Computed values

Ge<sub>4</sub>S<sub>5</sub>O<sub>3</sub> (P1, no. 1) / LDA / unit cell volume 227.5 Å³ / number of formula units Z 1 / volume per atom 18.96 Å³
U<sub>4</sub>PdPt<sub>3</sub>Au<sub>16</sub> (P-43m, no. 215) / SevenNet-0 (machine-learned potential) / unit cell volume (24 atoms) 476.8 Å³
Pb<sub>6</sub>Se<sub>5</sub>Te (P-6m2, no. 187) / PET-OMat-S (machine-learned potential) / unit cell volume (Z = 1) 456.7 Å³ / volume per atom 38.06 Å³
L12 LaPd<sub>3</sub> (Pm-3m, no. 221) / rev-vdW-DF2 / unit cell volume 75.42 Å³ / number of atoms in the cell 4 / volume per atom 18.85 Å³
SnSiO4 (P21) / PBEsol / unit cell volume 420.9 Å³ / number of formula units Z 4
WMo<sub>2</sub>AlN<sub>4</sub> (Cm, no. 8) / PBE / unit cell volume 200.4 Å³ / number of formula units Z 2
Ti<sub>8</sub>C<sub>4</sub>Bi (C2/m, no. 12) / r²SCAN / unit cell volume 361.1 Å³ / number of atoms in the cell 26
PtSn<sub>4</sub> (Ccce, no. 68) / MACE-MPA-0 (machine-learned potential) / unit cell volume 490.3 Å³ / number of formula units Z 4
α-Ta<sub>5</sub>Si<sub>3</sub> (I4/mcm, no. 140) / PBE / unit cell volume 512.6 Å³ / number of formula units Z 4 / volume per atom 16.02 Å³
Hf<sub>3</sub>Fe (Pnma, no. 62) / MS0 / unit cell volume 300.9 Å³ / number of atoms in the cell 16
Cd<sub>2</sub>Zn<sub>3</sub>S<sub>5</sub> (R3m, no. 160) / LDA / unit cell volume (hexagonal axes) 625.4 Å³ / number of formula units Z 3
InGaP2 (P3m1) / PBEsol / unit cell volume 92.54 Å³ / number of formula units Z 1
cubic GeSe / PBEsol / unit cell volume 171.3 Å³ / number of formula units Z 4 / volume per atom 21.42 Å³
ZrVAl<sub>2</sub> (I4/mmm, no. 139) / HSE06 / unit cell volume 133.2 Å³ / number of formula units Z 2
ZrMoN (Pmn2<sub>1</sub>, no. 31) / r2SCAN+SOC / unit cell volume 82.59 Å³ / number of atoms in the cell 6 / volume per atom 13.77 Å³
Nb<sub>6</sub>Cu<sub>7</sub> (R-3m, no. 166) / PBEsol / unit cell volume (hexagonal axes, Z = 3) 550.0 Å³
Mg<sub>2</sub>HgMnTe<sub>4</sub> (P3m1, no. 156) / PBEsol (remark: not the ground state) / unit cell volume 263.6 Å³ / number of formula units Z 1
W<sub>3</sub>MoSe<sub>8</sub> (P-6m2, no. 187) / MACE-MPA-0+D3(BJ) (machine-learned potential) / unit cell volume 246.5 Å³ / number of formula units Z 1
vacancy-ordered double perovskite Rb<sub>2</sub>SeBr<sub>6</sub> / PBEsol / unit cell volume 1147 Å³ / number of formula units Z 4
IrNi<sub>4</sub>Ag<sub>3</sub> (P3m1, no. 156) / PBEsol / unit cell volume 106.8 Å³ / number of atoms in the cell 8
CaZrTi<sub>2</sub>O<sub>7</sub> (C2, no. 5) / r²SCAN / unit cell volume 309.3 Å³ / number of formula units Z 2 / volume per atom 14.06 Å³
Pt<sub>7</sub>Ni<sub>4</sub> (P-1, no. 2) / MEAM (force field) / unit cell volume (Z = 1) 150.2 Å³
GePb<sub>2</sub> (I-4m2, no. 119) / LDA / unit cell volume 382.8 Å³ / number of formula units Z 4
Bi2TeSeS (C2/m) / PBEsol+D3(BJ) / unit cell volume (Z = 4) 551.6 Å³